Q: What does HSE06 + spin-orbit coupling give for the junction between Ge and Zn0.25Cd0.25Mg0.5S, pseudomorphic on GaAs(110) (remark: this method failed a lab check: barrier for electrons)?
A: The electron barrier from the first layer into the second is 0.173 eV.